Computed values

formula & space group & functional & result \\
\hline
Na$_3$TeO$_3$F$_3$ & R3 & r²SCAN & hole effective mass in the ab plane 8.5 m_0 \\
Al(TeO3)F & P21/c & r²SCAN & hole eff. mass (b direction) 1.1 m_0; effective mass of holes in a direction inclined at 25° to [10$\bar{1}$] 1.9 m_0; effective mass of holes in a direction inclined at 22° to [101] 4.9 m_0 \\
Ruddlesden–Popper FeSr$_2$O$_3$F & - & r2SCAN+U & hole effective mass in the ab plane 0.88 m_0 \\
In$_4$ScCl$_7$ & C2/m & r2SCAN+rVV10 & hole eff. mass (b direction) 1.1 m_0; effective mass of holes in a direction inclined at 17° to [101] 3.2 m_0; effective hole mass along a direction tilted 22° from the c axis 26 m_0 \\
PaSc$_2$K$_2$Se$_6$ & C2/m & r2SCAN+rVV10 & hole effective mass at 2 degrees from the crystallographic a direction 36 m_0 \\
In$_2$TeSe$_2$ & I4$_1$md & r2SCAN+rVV10 & hole effective mass in the ab plane 2.0 m_0; hole effective mass along c 2.1 m_0 \\
CeThN3H & P3m1 & r²SCAN & hole effective mass in the ab plane 1.1 m_0; hole effective mass along c 8.6 m_0 \\
NpSc$_2$Rb$_3$S$_6$ & C2/m & r2SCAN+rVV10 & hole effective mass along [100] 5.1 m_0 \\
C$_{20}$H$_{13}$ClS & P$\bar{1}$ & r2SCAN+rVV10 & hole effective mass at 2 degrees from the crystallographic a direction 1.2 m_0; effective hole mass along a direction tilted 6° from the c axis 2.7 m_0 \\
Ce2TaNbN6 & P21/c & r²SCAN & hole eff. mass (b direction) 0.25 m_0; hole effective mass perpendicular to the ab plane 0.35 m_0; hole effective mass along [100] 0.44 m_0 \\
C$_8$H$_{13}$F$_2$N$_3$O$_3$S & P2$_1$ & r2SCAN+rVV10 & hole effective mass along [100] 2.2 m_0; hole eff. mass (b direction) 22 m_0; hole effective mass perpendicular to the ab plane 45 m_0 \\
VMn$_2$O$_9$ & P2$_1$ & r2SCAN+U+rVV10 & hole effective mass along [100] 1.8 m_0; hole eff. mass (b direction) 46 m_0 \\